According to r2SCAN meta-GGA, SrCaCd in P4_2/mcm has a total spin moment of 0.00 μB per formula unit.
At the r2SCAN meta-GGA level, LaMoO4 in I4_1/a (remark: the magnetic order is undecided) shows a total spin moment of 1.00 μB per formula unit.
At the r2SCAN+U level, W3Si2O13 in P1 shows a total spin moment of 0.00 μB per formula unit.
At the r2SCAN+U level, Cs2LiNpBr6 in Fm-3m shows a total spin moment of 4.0 μB per formula unit.
At the r2SCAN+U level, Na3MoO4I in P4/nmm shows a total spin moment of 0.00 μB per formula unit.
At the r2SCAN+U level, CsCr2F6 in Imma (remark: the magnetic order is undecided) shows a total spin moment of 7.00 μB per formula unit.
At the LDA (VWN) level, U2Co3Si in P6_3/mmc shows a total spin moment of 0.00 μB per formula unit.
According to DFT (PBEsol), TiIn2 in P4/mmm has a total spin moment of 0.48 μB per formula unit.
At the r2SCAN meta-GGA level, MnGa2Se4 in I-42m shows a total spin moment of 0.00 μB per formula unit.
At the r2SCAN meta-GGA level, Ni3VSe4 in P-43m shows a total spin moment of 2.91 μB per formula unit.
At the r2SCAN meta-GGA level, MnGeO3 in R32 (remark: not the ground state) shows a total spin moment of 5.0 μB per formula unit.
At the r2SCAN meta-GGA level, ScTiFeSi2 in C2/m shows a total spin moment of 0.00 μB per formula unit.
At the r2SCAN meta-GGA level, Gd3Y5O12 in P1 (remark: the magnetic order is undecided) shows a total spin moment of 7.0 μB per formula unit.
According to r2SCAN meta-GGA, BaAg2SiTe4 in I-42m has a total spin moment of 0.00 μB per formula unit.
At the r2SCAN meta-GGA level, Ba3ZnON2 in P4/mmm shows a total spin moment of 0.00 μB per formula unit.
According to r2SCAN meta-GGA, Sc3HfGeSi7 in Pmm2 has a total spin moment of 0.00 μB per formula unit.
At the r2SCAN meta-GGA level, CaTh2Sc in P2_1/m shows a total spin moment of 0.25 μB per formula unit.
At the HSE06 hybrid DFT level, Mg2VO3 in Immm shows a total spin moment of 0.00 μB per formula unit.
At the vdW-DF-cx level, Ca2BrClF2 in P4mm shows a total spin moment of 0.00 μB per formula unit.
According to r2SCAN meta-GGA, CaZr4O9 in C2/m has a total spin moment of 0.00 μB per formula unit.
At the r2SCAN+rVV10 level, Rb7Li5Cd3Mn2Fe2S14 in Cm shows a total spin moment of 0.00 μB per formula unit.
At the r2SCAN+rVV10 level, MgP2 in C2/m shows a total spin moment of 0.00 μB per formula unit.
At the r2SCAN+SOC level, AlB2-type CrB2 in P6/mmm (remark: other calculations of this phase find no net moment) shows a total spin moment of 2.02 μB per formula unit.
According to DFT (PBE), Fe2SeTe in P3m1 has a total spin moment of 0.00 μB per formula unit.
At the HSEsol level, ScInTe3 in C2/m shows a total spin moment of 0.00 μB per formula unit.
According to r2SCAN meta-GGA, Ce3Ni2Ge7 in Cmmm has a total spin moment of 0.00 μB per formula unit.
According to DFT (PBE), MnCuB8 in C2/m has a total spin moment of 0.49 μB per formula unit.
According to r2SCAN+U, Ni3VO5 in P6_3/mmc (remark: the magnetic order is undecided) has a total spin moment of 0.00 μB per formula unit.
At the LAK level, BeSiAsP in Pmm2 shows a total spin moment of 0.00 μB per formula unit.
At the r2SCAN meta-GGA level, Al2SiTe in C2/m shows a total spin moment of 0.00 μB per formula unit.
At the r2SCAN meta-GGA level, V2MnH6 in I4/mmm shows a total spin moment of 0.00 μB per formula unit.
According to DFT (PBE), TiNbO4 in P21/c (remark: doubtful) has a total spin moment of 0.00 μB per formula unit.